[DFT (r2SCAN)] LaPd2SnBi (P4/nmm): states at the Fermi level per eV per atom of its element (La 5d) = 0.52, states at the Fermi level per eV per atom of its element (La 4f) = 0.11, states at the Fermi level per eV per atom of its element (Pd 4d) = 0.22, states at the Fermi level per eV per atom of its element (Sn 5s) = 0.072, states at the Fermi level per eV per atom of its element (Sn 5p) = 0.29, states at the Fermi level per eV per atom of its element (Bi 6s) = 0.028
[DFT (r2SCAN)] Zn6Pt3La2 (P-62m): states at the Fermi level per eV per atom of its element (La 5d) = 0.67, states at the Fermi level per eV per atom of its element (La 4f) = 0.11, states at the Fermi level per eV per atom of its element (Pt 5d) = 0.16, states at the Fermi level per eV per atom of its element (Zn 3d) = 0.007
[DFT (r2SCAN)] V3Nb2Si (R-3m): states at the Fermi level per eV per atom of its element (Nb 4d) = 0.61, states at the Fermi level per eV per atom of its element (V 3d) = 0.99, states at the Fermi level per eV per atom of its element (Si 3p) = 0.11
[DFT (r2SCAN)] VSc2B6 (P6/mmm): states at the Fermi level per eV per atom of its element (Sc 3d) = 0.33, states at the Fermi level per eV per atom of its element (V 3d) = 0.41, states at the Fermi level per eV per atom of its element (B 2p) = 0.066
[DFT (r2SCAN)] Zn5GaAl2 (Pbam): states at the Fermi level per eV per atom of its element (Zn 3d) = 0.011, states at the Fermi level per eV per atom of its element (Ga 4s) = 0.090, states at the Fermi level per eV per atom of its element (Ga 4p) = 0.27, states at the Fermi level per eV per atom of its element (Al 3p) = 0.32
[DFT (r2SCAN)] MnMoTa2 (Fm-3m): states at the Fermi level per eV per atom of its element (Ta 5d) = 0.21, states at the Fermi level per eV per atom of its element (Mo 4d) = 0.30, states at the Fermi level per eV per atom of its element (Mn 3d) = 0.54
[r2SCAN+rVV10] Cr2Tl2GeTe6 (C2/m): states at the Fermi level per eV per atom of its element (Te 5p) = 0.35
[DFT (r2SCAN)] AgRh2Mg3Y3 (P-62m): states at the Fermi level per eV per atom of its element (Y 4d) = 1.01, states at the Fermi level per eV per atom of its element (Rh 4d) = 0.32, states at the Fermi level per eV per atom of its element (Ag 4d) = 0.045
[DFT (r2SCAN)] Ru5Nb4Sc (P4/mmm): states at the Fermi level per eV per atom of its element (Sc 3d) = 0.18, states at the Fermi level per eV per atom of its element (Nb 4d) = 1.19, states at the Fermi level per eV per atom of its element (Ru 4d) = 0.74
[DFT (r2SCAN)] PdCa2Si (Amm2): states at the Fermi level per eV per atom of its element (Ca 3d) = 0.41, states at the Fermi level per eV per atom of its element (Pd 4d) = 0.23, states at the Fermi level per eV per atom of its element (Si 3p) = 0.66
[DFT (r2SCAN)] CoY2 (C2/m): states at the Fermi level per eV per atom of its element (Y 4d) = 0.73, states at the Fermi level per eV per atom of its element (Co 3d) = 0.30
[DFT (r2SCAN)] Hf5Zr5Sn6 (Amm2): states at the Fermi level per eV per atom of its element (Hf 5d) = 0.70, states at the Fermi level per eV per atom of its element (Zr 4d) = 0.66, states at the Fermi level per eV per atom of its element (Sn 5s) = 0.006, states at the Fermi level per eV per atom of its element (Sn 5p) = 0.077
[DFT (r2SCAN)] TiNiRhGe (I-4m2): states at the Fermi level per eV per atom of its element (Ti 3d) = 0.24, states at the Fermi level per eV per atom of its element (Ni 3d) = 0.15, states at the Fermi level per eV per atom of its element (Rh 4d) = 0.084, states at the Fermi level per eV per atom of its element (Ge 4s) = 0.002, states at the Fermi level per eV per atom of its element (Ge 4p) = 0.070
[DFT (r2SCAN)] Nb2V3Ni (P63/mmc): states at the Fermi level per eV per atom of its element (Nb 4d) = 1.03, states at the Fermi level per eV per atom of its element (V 3d) = 1.08, states at the Fermi level per eV per atom of its element (Ni 3d) = 0.82
[r2SCAN+rVV10] Ba2Sc2Bi2P (I4/mmm): states at the Fermi level per eV per atom of its element (Ba 5d) = 1.11, states at the Fermi level per eV per atom of its element (Sc 3d) = 1.47, states at the Fermi level per eV per atom of its element (Bi 6s) = 0.010, states at the Fermi level per eV per atom of its element (Bi 6p) = 0.085, states at the Fermi level per eV per atom of its element (P 3p) = 0.092
[DFT (r2SCAN)] MgLa2Sr (Immm): states at the Fermi level per eV per atom of its element (Sr 4d) = 0.69, states at the Fermi level per eV per atom of its element (La 5d) = 1.29, states at the Fermi level per eV per atom of its element (La 4f) = 0.085
[DFT (r2SCAN)] AuSc5Se4 (I4/m): states at the Fermi level per eV per atom of its element (Au 5d) = 0.035, states at the Fermi level per eV per atom of its element (Sc 3d) = 0.48, states at the Fermi level per eV per atom of its element (Se 4p) = 0.037
[r2SCAN+rVV10] SnLa4AsS2 (P2/m): states at the Fermi level per eV per atom of its element (S 3p) = 0.052
[DFT (r2SCAN)] U3Si2C2 (I4/mmm): states at the Fermi level per eV per atom of its element (U 6d) = 0.19, states at the Fermi level per eV per atom of its element (U 5f) = 0.97, states at the Fermi level per eV per atom of its element (Si 3p) = 0.089, states at the Fermi level per eV per atom of its element (C 2p) = 0.051
[DFT (r2SCAN)] Y2RhZn16 (R3m): states at the Fermi level per eV per atom of its element (Y 4d) = 1.20, states at the Fermi level per eV per atom of its element (Rh 4d) = 0.64, states at the Fermi level per eV per atom of its element (Zn 3d) = 0.010
[DFT (r2SCAN)] Rh2ScSb (I4/mmm): states at the Fermi level per eV per atom of its element (Sc 3d) = 0.21, states at the Fermi level per eV per atom of its element (Rh 4d) = 0.46, states at the Fermi level per eV per atom of its element (Sb 5s) = 0.008, states at the Fermi level per eV per atom of its element (Sb 5p) = 0.25
[DFT (r2SCAN)] AgPd2Sr2 (C2/c): states at the Fermi level per eV per atom of its element (Sr 4d) = 0.30, states at the Fermi level per eV per atom of its element (Pd 4d) = 0.091, states at the Fermi level per eV per atom of its element (Ag 4d) = 0.032
[DFT (r2SCAN)] Cu3Ni (P-6m2): states at the Fermi level per eV per atom of its element (Ni 3d) = 0.91, states at the Fermi level per eV per atom of its element (Cu 3d) = 0.099
[DFT (r2SCAN)] CuP4 (P21/c): states at the Fermi level per eV per atom of its element (Cu 3d) = 0.30, states at the Fermi level per eV per atom of its element (P 3p) = 0.25